Calculated properties

FPrS (P4/nmm, #129), electrons as charge carriers / r²SCAN+SOC / highest power factor over relaxation time (300 K) 3.1 ×10¹⁰ W/(m K² s) / highest power factor over relaxation time (600 K) 8.7 ×10¹⁰ W/(m K² s) / highest power factor over relaxation time (900 K) 16 ×10¹⁰ W/(m K² s)
As2GeSe4 (R-3m, #166), electrons as charge carriers / r²SCAN+SOC (remark: The undoped crystal's own electrons and holes change the coefficient by 10 μV/K or more up to 10¹⁸ per cm³ at 600 K and up to 10¹⁹ at 900 K, and the second set's often at heavier doping and lower temperature too. Those values hang on the gap, and on giving electrons and holes the same relaxation time. r2SCAN usually makes a gap too narrow. HSE06 gives these bands a gap of 0.75 eV) / highest power factor over relaxation time (with a coefficient of at least 100 microvolt per K, 300 K) 11 ×10¹⁰ W/(m K² s)
CsHS (I4/m, #87), valence-band holes / HSE06+SOC / highest power factor over relaxation time (300 K) 15 ×10¹⁰ W/(m K² s) / highest power factor over relaxation time (600 K) 36 ×10¹⁰ W/(m K² s) / highest power factor over relaxation time (900 K) 44 ×10¹⁰ W/(m K² s)
NNbO2Sr (Ima2, #46), electrons as charge carriers / HSE06+SOC / highest power factor over relaxation time (300 K) 6.5 ×10¹⁰ W/(m K² s) / highest power factor over relaxation time (600 K) 24 ×10¹⁰ W/(m K² s) / highest power factor over relaxation time (900 K) 47 ×10¹⁰ W/(m K² s)
K2Mg(H2P2O7)2·2H2O (P-1, #2), electrons as charge carriers / r²SCAN+SOC / highest power factor over relaxation time (300 K) 3.0 ×10¹⁰ W/(m K² s) / highest power factor over relaxation time (600 K) 8.5 ×10¹⁰ W/(m K² s) / highest power factor over relaxation time (900 K) 15 ×10¹⁰ W/(m K² s)
CdSTe4Zn4 (Imm2, #44), valence-band holes / r²SCAN+SOC / highest power factor over relaxation time (300 K) 4.4 ×10¹⁰ W/(m K² s) / highest power factor over relaxation time (600 K) 12 ×10¹⁰ W/(m K² s) / highest power factor over relaxation time (900 K) 22 ×10¹⁰ W/(m K² s)
Ir2Se4Zn (Fd-3m, #227), electrons as charge carriers / r²SCAN+SOC (remark: The undoped crystal's own electrons and holes change the coefficient by 10 μV/K or more up to 10¹⁹ per cm³ at 900 K, and the second set's often at heavier doping and lower temperature too. Those values hang on the gap, and on giving electrons and holes the same relaxation time. r2SCAN usually makes a gap too narrow. HSE06 gives these bands a gap of 1.59 eV) / highest power factor over relaxation time (with a coefficient of at least 100 microvolt per K, 300 K) 11 ×10¹⁰ W/(m K² s)
B2Mg3O6 (Pnnm, #58), electrons as charge carriers / HSE06+SOC / highest power factor over relaxation time (600 K) 7.9 ×10¹⁰ W/(m K² s) / highest power factor over relaxation time (900 K) 14 ×10¹⁰ W/(m K² s)